Simulation summary

Formula & Space group & System & Functional & Result \\
\hline
Ti$_{5}$Ni$_{2}$ & C2/c & - & DFT-r2SCAN & distance to the convex hull 59 meV per atom; cohesive energy 4.86 eV/atom; density of states at the Fermi level 0.78 per eV per atom; bare electronic specific heat coefficient γ 12.81 mJ/(mol K²); mass density 5.54 g cm⁻³ \\
Ti$_{3}$AuIn$_{2}$ & P4/mmm & cell parameters taken from Sc$_{3}$AuIn$_{2}$ & PBEsol+DMFT & Sommerfeld coefficient 28.710 mJ/(mol K²) \\
PdAu$_{3}$(0001) & P6$_{3}$/mmc & 9.4 Å thick film & PBEsol+DMFT & Sommerfeld coefficient 2.252 mJ/(mol K²) \\
D022 TaNi$_{3}$ & I4/mmm & - & PBEsol+DMFT & Sommerfeld coefficient 3.968 mJ/(mol K²) \\
BaPt$_{2}$SnBi & P2$_{1}$/m & - & r2SCAN+rVV10 & distance to the convex hull 11 meV per atom; cohesive energy 4.88 eV/atom; density of states at the Fermi level 0.45 per eV per atom; bare electronic specific heat coefficient γ 5.25 mJ/(mol K²); mass density 11.41 g cm⁻³; SOC-corrected formation energy -0.726 eV/atom \\
VSi2C3 & Cmc21 & - & PBEsol+DMFT & Sommerfeld coefficient 12.540 mJ/(mol K²) \\
RuPt$_{4}$ & I4/m & - & PBEsol+DMFT & Sommerfeld coefficient 20.490 mJ/(mol K²) \\
ScRu$_{2}$ & P6$_{3}$/mmc & - & DFT-r2SCAN & S$_{vib}$(50 K) 8.4 J/(mol K); S$_{vib}$(100 K) 32.1 J/(mol K); S$_{vib}$(200 K) 72.3 J/(mol K); S$_{vib}$(298 K) 99.9 J/(mol K); S$_{vib}$(600 K) 150.6 J/(mol K); S$_{vib}$(1000 K) 188.4 J/(mol K) \\
Ba2STe & R-3m & - & PET-OMAD-S (machine-learned potential) & lowest zone-center optical phonon frequency (negative if imaginary) 71.03 cm^-1; average linear CTE at room temperature 15.76 ppm/K; average Grüneisen parameter at room temperature 1.562; C$_{p}$(300 K) 99.72 J/(mol K); standard entropy at 298.15 K 181.60 J/(mol K) \\
CaZn2WN4 & Pmn21 & - & DFT-r2SCAN & heat capacity at constant volume (50 K) 28.8 J/(mol K); heat capacity at constant volume (100 K) 71.2 J/(mol K); heat capacity at constant volume (200 K) 123.2 J/(mol K); heat capacity at constant volume (298 K) 152.0 J/(mol K); heat capacity at constant volume (600 K) 184.0 J/(mol K); heat capacity at constant volume (1000 K) 193.6 J/(mol K) \\
PtSnSe$_{4}$ & C2/m & - & r2SCAN+rVV10 & S$_{vib}$(50 K) 23.4 J/(mol K); S$_{vib}$(100 K) 73.2 J/(mol K); S$_{vib}$(200 K) 156.0 J/(mol K); S$_{vib}$(298 K) 211.2 J/(mol K); S$_{vib}$(600 K) 312.6 J/(mol K); S$_{vib}$(1000 K) 388.8 J/(mol K) \\
CoNiGe(100) & Pmc2$_{1}$ & 9.4 Å thick film & PBEsol+DMFT & Sommerfeld coefficient 22.527 mJ/(mol K²) \\
CrNi$_{6}$Al & P4/mmm & - & PBEsol+DMFT & Sommerfeld coefficient 52.880 mJ/(mol K²) \\
Au$_{4}$In$_{3}$Sb & Pmm2 & - & DFT-r2SCAN & distance to the convex hull 34 meV per atom; cohesive energy 3.12 eV/atom; density of states at the Fermi level 0.32 per eV per atom; bare electronic specific heat coefficient γ 6.16 mJ/(mol K²); mass density 12.08 g cm⁻³; SOC-corrected formation energy -0.192 eV/atom \\
Mg2Au3In & P4/mmm & - & DFT-r2SCAN & distance to the convex hull 38 meV per atom; cohesive energy 3.15 eV/atom; density of states at the Fermi level 0.27 per eV per atom; bare electronic specific heat coefficient γ 3.84 mJ/(mol K²); mass density 11.34 g cm⁻³; SOC-corrected formation energy -0.465 eV/atom \\
YZnAsO & R$\bar{3}$m & - & DFT-r2SCAN & S$_{vib}$(50 K) 10.4 J/(mol K); S$_{vib}$(100 K) 36.4 J/(mol K); S$_{vib}$(200 K) 83.2 J/(mol K); S$_{vib}$(298 K) 117.2 J/(mol K); S$_{vib}$(600 K) 183.2 J/(mol K); S$_{vib}$(1000 K) 233.2 J/(mol K) \\